Calculated properties

compound & symmetry & theory & result \\
\hline
NiPdNbTe$_{3}$ & P2$_{1}$/m & r2SCAN+rVV10 & worst-axis resistivity scaling figure of merit ρ$_{0}$ × λ 140 ×10⁻¹⁶ Ω m² \\
CoNi4Al5 & P4/mmm & DFT (r2SCAN) & worst-axis resistivity scaling figure of merit ρ$_{0}$ × λ 12.2 ×10⁻¹⁶ Ω m²; transport spin polarization P$_{t}$ 24 % \\
Sr$_{2}$Pt$_{3}$GaSn$_{4}$ & P$\bar{4}$m2 & DFT (r2SCAN) & worst-axis resistivity scaling figure of merit ρ$_{0}$ × λ 29.8 ×10⁻¹⁶ Ω m² \\
Y$_{4}$Pt & I4/m & DFT (r2SCAN) & worst-axis resistivity scaling figure of merit ρ$_{0}$ × λ 47.7 ×10⁻¹⁶ Ω m² \\
Co3Al3Si & R-3m & DFT (r2SCAN) & worst-axis resistivity scaling figure of merit ρ$_{0}$ × λ 10.8 ×10⁻¹⁶ Ω m²; transport spin polarization P$_{t}$ 28 % \\
Zr2Zn3Al & P63/mmc & DFT (r2SCAN) & worst-axis resistivity scaling figure of merit ρ$_{0}$ × λ 45.8 ×10⁻¹⁶ Ω m² \\
Rh6PtZn & C2/m & DFT (r2SCAN) & worst-axis resistivity scaling figure of merit ρ$_{0}$ × λ 13.4 ×10⁻¹⁶ Ω m² \\
Ti$_{5}$Ir$_{4}$Pd & P4/mmm & DFT (r2SCAN) & worst-axis resistivity scaling figure of merit ρ$_{0}$ × λ 22.6 ×10⁻¹⁶ Ω m² \\